First-principles data

| Compound | Space group | Method | Result |
|---|---|---|---|
| layered LiMoO2 | R-3m | r2SCAN | unit cell volume (hexagonal axes) 107.0 Å³; number of formula units Z 3 |
| Lu3Cu3Ga8 | Immm | r2SCAN | unit-cell volume (28 atoms) 466.5 Å³ |
| Al$_2$CuIrSc$_4$ | R$\bar{3}$m | SevenNet-0 (machine-learned potential) | conventional cell volume (hexagonal axes) 441.2 Å³; number of atoms in the cell 24 |
| TiAsO$_3$ | P2$_1$/c | r2SCAN+U+rVV10 | volume of the unit cell 789.0 Å³; number of atoms in the cell 60 |
| tetragonal Ni$_2$BaAs$_2$ | - | r2SCAN | cell volume 202.1 Å³; number of formula units Z 2 |
| LaAuSi | P63/mmc | MACE-MPA-0 (machine-learned potential) | cell volume (6 atoms) 141.3 Å³ |
| AlZnNiSc | Imm2 | r2SCAN+rVV10 | unit-cell volume 116.0 Å³; number of formula units Z 2 |
| Ga2AlN2As | P3m1 | r2SCAN+D3(BJ) | unit-cell volume 84.94 Å³; number of formula units Z 1 |
| Hf2GeN4 | Fd-3m | r2SCAN | unit cell volume (Z = 8) 680.4 Å³ |
| SnAgY$_2$ | Fm$\bar{3}$m | r2SCAN | cell volume V (Z = 4) 402.2 Å³ |
| Fe$_2$ZrP$_2$ | I4/mmm | r2SCAN | cell volume (10 atoms) 126.0 Å³ |
| TaGaMgCaO$_6$ | Pc | r2SCAN | cell volume 216.6 Å³; number of formula units Z 2 |
| ditantalum pentoxide (Ta$_2$O$_5$) | Cmmm | PBEsol | cell volume V (14 atoms) 192.8 Å³ |
| Ga4PN3 | P-43m | PBE | unit-cell volume (8 atoms) 110.5 Å³ |
| Mo$_2$TiGe$_6$ | C222 | PBEsol | conventional cell volume 270.5 Å³; number of atoms in the cell 18 |
| Cs$_2$Ge$_2$ICl$_2$Br$_3$ | P1 | PET-OMat-S+D3(BJ) (machine-learned potential) | unit cell volume 357.8 Å³; number of formula units Z 1; volume per atom 35.78 Å³ |
| GaSc$_2$ZnCuO$_6$ | R3m | r2SCAN | cell volume V (hexagonal axes, 33 atoms) 389.7 Å³ |
| Pt$_{10}$WMo | C2/m | vdW-DF2 | volume of the conventional unit cell 412.3 Å³; number of formula units Z 2 |
| dibarium titanate (Ba$_2$TiO$_4$) | Fmm2 | HSE06 | cell volume V (28 atoms) 427.8 Å³ |
| GaCu$_2$AgTe$_4$ | I$\bar{4}$2m | r2SCAN | unit-cell volume (16 atoms) 440.4 Å³ |
| Al$_2$GaPAs$_2$ | Imm2 | PET-OMAD-S (machine-learned potential) | unit cell volume (Z = 2) 263.5 Å³; volume per atom 21.96 Å³ |
| ZnNi$_4$Sc | F$\bar{4}$3m | SCAN | unit cell volume 295.4 Å³; number of atoms in the cell 24 |
| PtZrGe | F$\bar{4}$3m | LDA | volume of the conventional unit cell (12 atoms) 225.0 Å³; volume per atom 18.75 Å³ |
| Ge$_3$Pb$_2$C$_3$ | Fmm2 | MACE-MPA-0 (machine-learned potential) | conventional cell volume (32 atoms) 554.0 Å³; volume per atom 17.31 Å³ |
| Al$_3$Cu$_2$Ni | P4/mmm | LDA | unit cell volume (6 atoms) 72.39 Å³; volume per atom 12.06 Å³ |
| rock-salt zinc monoxide | - | LDA | unit cell volume 74.00 Å³; number of formula units Z 4; volume per atom 9.250 Å³ |
| disodium sulfate-V | - | LDA | unit cell volume 665.3 Å³; number of formula units Z 8 |
| CdMnTe2 | P-3m1 | PET-OMat-S (machine-learned potential) | volume of the conventional unit cell (4 atoms) 107.1 Å³ |
| AlInPSb | P3m1 | PET-MAD-S 1.6 (machine-learned potential) | volume of the unit cell 109.9 Å³; number of atoms in the cell 4; volume per atom 27.48 Å³ |
| LiCd2GaSe3S | Cc | HSE06 | unit cell volume (32 atoms) 809.3 Å³ |
| TiTaC2 | R3m | PET-OMAD-S (machine-learned potential) | cell volume (hexagonal axes) 160.5 Å³; number of formula units Z 3 |
| NiSc | Pm$\bar{3}$m | r2SCAN | cell volume (Z = 1) 31.14 Å³; volume per atom 15.57 Å³ |